First-principles data

AlSiSe (R-3m, #166), holes in the valence band by HSE06 + SOC -> 600 K Seebeck coefficient when doped to 1e+18 carriers per cubic centimeter 567 μV/K, 600 K Seebeck coefficient when doped to 1e+19 carriers per cubic centimeter 370 μV/K, 600 K Seebeck coefficient when doped to 1e+20 carriers per cubic centimeter 186 μV/K, 600 K Seebeck coefficient when doped to 1e+21 carriers per cubic centimeter 69 μV/K
CaHfTi2O7 (P-1, #2), aluminum-on-titanium substitution (Al_Ti), Wyckoff position 2i (0.37, 0.13, 0.75) by r²SCAN with HSE06 band edges -> zero-phonon line for electron capture in charge state 0 3.75 eV, reorganisation energy λ for electron capture by a centre of charge 0 1.20 eV, average vibrational quantum for electron capture by a centre of charge 0 56 meV, lower-bound estimate of the Huang–Rhys parameter S for electron trapping in charge state 0 21.4, luminescence band maximum for radiative capture of an electron by the defect with charge 0 2.55 eV
beta-SnB4O7, germanium-on-boron substitution (Ge_B), at (0.12, 0.67, 0.45) on the 4b Wyckoff position by r²SCAN with HSE06 band edges (remark: further charges may be stable) -> charge-state transition level (+1/−1) referenced to the VBM 3.07 eV, charge-state transition level (+1/−1) under the CBM 1.72 eV, charge-state transition level (−1/−3) referenced to the VBM 4.28 eV, charge-state transition level (−1/−3) under the CBM 0.52 eV
Zr3Co8Ga (R3m, #160) by r²SCAN -> intraband plasma frequency 2.47 eV, rms band velocity at the Fermi level 1.76 ×10⁵ m/s, ρ·λ 17.7 ×10⁻¹⁶ Ω m², minimum plasma energy ħω_p 2.43 eV, maximum plasma energy ħω_p 2.55 eV, product of bulk resistivity and mean free path (ρ0λ) along the optimal axis 17.6 ×10⁻¹⁶ Ω m²
AlRhO3 (P63/mmc, #194) by r²SCAN -> ab-plane effective electron mass 1.5 m₀, effective mass of electrons along the crystallographic c axis 1.5 m₀
InAsTe3 (P21/m, #11) by Boltzmann equation in r²SCAN+rVV10 (remark: without scattering by electrons) -> r2SCAN Boltzmann-transport lattice thermal conductivity anisotropy (highest/lowest direction) at 300 K 3.37, lattice contribution to the thermal conductivity along the least conducting axis at 300 K, calculated by solving the BTE with the r²SCAN functional 0.47 W/(m·K), average lattice thermal conductivity at 300 K (r2SCAN+rVV10) 1.1 W/(m·K)
ScZr8 (I4/mmm) by r²SCAN -> ε′(633 nm) -5.6, imaginary part of the dielectric function at 633 nm 17
Tl2ZnPdF6 (P4/mmm, #123) by r²SCAN -> DOS effective mass md* of the conduction band 17 m₀, 300 K effective density of conduction-band states NC 1.8e+21 per cm³, energy offset of the next same-spin conduction band 0.08 eV, effective mass of holes 0.79 m₀, hole density-of-states effective mass 3.0 m₀, NV (300 K) 1.3e+20 per cm³
Mg2SiO4 (P-3m1, #164), -2.4% [1-100] uniaxial strain by r²SCAN -> average strain perpendicular to the loading direction 0.638 %
PbZnBP2O9 (P-1) by r²SCAN -> net magnetization 0.1 Bohr magnetons per atom
Sn(110) surface (Pa-3, #205), d_slab = 4.2 Å by PBEsol -> density of states within about 0.2 eV of the Fermi energy 0.641 states/eV per atom
TlPdPS4 (I4/mcm, #140) by r²SCAN+rVV10 -> effective mass of electrons 0.80 m₀
SrTiSiO5 (C2/c), N on O's site, site 8f at 0.19 0.43 0.9, in the growth that favours it most by r²SCAN with HSE06 band edges (remark: further charges may be stable) -> charge-state +3 formation energy (EF at the VB maximum) -3.02 eV, charge-state +2 formation energy (EF at the VB maximum) -1.99 eV, charge-state +1 formation energy (EF at the VB maximum) 0.24 eV, charge-state 0 formation energy (EF at the VB maximum) 2.48 eV, charge-state -1 formation energy (EF at the VB maximum) 4.59 eV
RbAgSe4 (P212121), interstitial H, in the growth that favours it most by r²SCAN+rVV10 with HSE06 band edges -> defect formation energy with EF halfway between the VBM and CBM 1.21 eV
La3CoIn3Si2 (P-62m, #189) by r²SCAN -> occupation n_5s per In atom 1.1, band center ε_5s − EF of occupied In states -5.80 eV, occupation n_5p per In atom 2.0, band center ε_5p − EF of occupied In states -2.81 eV, occupation n_3p per Si atom 2.8, band center ε_3p − EF of occupied Si states -2.23 eV
CaNi2B2 (C2/c) by r²SCAN -> occupation n_3d per Ni atom 8.8, band center ε_3d − EF of occupied Ni states -2.39 eV, occupation n_2p per B atom 2.9, band center ε_2p − EF of occupied B states -3.76 eV
Y3AuZn8 (R3m, #160) by r²SCAN -> volume-specific absorption cross-section σ_abs/V of a small sphere in H₂O (400–700 nm) 16 μm²/μm³, volume-specific absorption cross-section σ_abs/V of a small sphere in H₂O (700–1350 nm) 4.0 μm²/μm³
Ga3Cu3SeS5 (P31m, #157) by HSE06 -> theoretical bandgap 1.1 eV
Y2Si2O7 (Fd-3m, #227), temperature: 300, mass of: Y, mass: 22.2 by Boltzmann equation in r²SCAN, with Y's mass set to 22.2 -> directionally averaged κL at 300 K from the r2SCAN phonon BTE with one element's mass altered 9.03 W/(m·K), maximum directional κL at 300 K from the r2SCAN phonon Boltzmann transport equation with one element's mass modified 9.03 W/(m·K), lattice thermal conductivity along the least conductive direction at 300 K (BTE, r2SCAN, one element's atomic mass modified) 9.03 W/(m·K), κL,max/κL,min at 300 K (r²SCAN, BTE, mass of one element modified) 1.00, isotopically pure average lattice thermal conductivity at 300 K (r2SCAN, BTE, one element's mass changed) 9.05 W/(m·K), r²SCAN BTE mode-averaged phonon linewidth normalized by frequency at 300 K with mass substitution on one element 1.96 %
Cu2ZnSnTe2Se2 (C2, #5), temp. 300 K by r²SCAN+rVV10 -> frequency at 50% cumulative lattice thermal conductivity 32 cm-1, frequency at 90% cumulative lattice thermal conductivity 72 cm-1
SrBi2Nb2O9 (Cmc21, #36), temp. 300 K by r²SCAN -> frequency at 50% cumulative lattice thermal conductivity 118 cm-1, frequency at 90% cumulative lattice thermal conductivity 498 cm-1
Cs3(B12H12)I (R-3m), at 300 K by r²SCAN -> 50% quantile of the κL-weighted phonon frequency distribution for a 100 nm grain size 40 cm-1
Ti2FeCoAl8 (I4/mmm, #139), in the Mn2FeCoAl8 lattice by PBEsol -> density of states within about 0.4 eV of the Fermi energy 0.496 states/eV per atom, spin polarisation near the Fermi level 9.85 %, maximum atom-resolved spin moment 0.575 Bohr magnetons
NaCl-type PaAs by r²SCAN -> ωp,mid/ωp,max (principal values) 1, integrated solar absorptance A_sol of an optically flat surface 53 %, visible light transmittance of a film 200 nm thick 1 %, plasmonic FOM (−Re ε/Im ε) at 555 nm 0.00, optical reflectivity at a wavelength of 555 nm 26 %, difference in %R between polarizations (λ = 555 nm) 0 points